Simulation summary

compound, space group, functional, remark, result
YbI₂ (ytterbium iodide), "Cmce, No. 64", GGA-PBE, -, unit cell volume (Z = 4) 563.3 Å³; volume per atom 46.94 Å³
In₂O (indium oxide), "Pn3̄m, No. 224", r²SCAN, -, unit cell volume (Z = 2) 127.4 Å³; volume per atom 21.24 Å³
ZnSc₂ZrN₄ (zinc scandium zirconium nitride), "I4̄, No. 82", r²SCAN, -, unit cell volume 225.4 Å³; number of atoms in the cell 16
MoCo₂Al intermetallic, "P4/mmm, No. 123", r²SCAN, doubtful: it relaxed to a cell whose proportions differ from the given one's by over 8%, unit cell volume 50.68 Å³; number of formula units Z 1
Cr3Si-type AlNb₃, -, OFR2, -, unit cell volume 136.8 Å³; number of atoms in the cell 8
Hg₂InGa₃Te₈ (mercury indium gallium telluride), "P4̄, No. 81", r2SCAN+rVV10, -, unit cell volume 455.6 Å³; number of formula units Z 1; volume per atom 32.54 Å³
MoNiGe (molybdenum nickel germanide), "Pnma, No. 62", GGA-PBEsol, -, unit cell volume (Z = 4) 158.7 Å³
TaMoMn₄ intermetallic, "P6₃/mmc, No. 194", GGA-PBE, -, unit cell volume 306.2 Å³; number of formula units Z 4
Dy₄MnSe₇ (dysprosium manganese selenide), "Cm, No. 8", GGA-PBE, -, unit cell volume (24 atoms) 603.6 Å³
Be₄Si₂O₇(OH)₂·H₂O, "Imm2, No. 44", r2SCAN+rVV10, -, unit cell volume (40 atoms) 332.8 Å³
CuMg₈Mn₇O₂₄ (copper magnesium manganese oxide), "P1̄, No. 2", r2SCAN+U, -, unit cell volume 774.4 Å³; number of atoms in the cell 80
hexagonal NiSe, -, GGA-PBEsol, -, unit cell volume (Z = 2) 58.98 Å³
Pd₄Cu₅ intermetallic, "Immm, No. 71", GGA-PBEsol, -, unit cell volume 231.4 Å³; number of formula units Z 2; volume per atom 12.86 Å³
Sr₂N₂S, "C2/c, No. 15", PET-OMat-S (machine-learned potential), -, unit cell volume 421.0 Å³; number of formula units Z 4; volume per atom 21.05 Å³
BaPb₃S₄ (barium lead sulfide), "Cmmm, No. 65", GGA-PBEsol, -, unit cell volume (16 atoms) 434.8 Å³
Cd₂AgGaTe₄ (cadmium silver gallium telluride), "I4̄2m, No. 121", r²SCAN, -, unit cell volume 526.9 Å³; number of formula units Z 2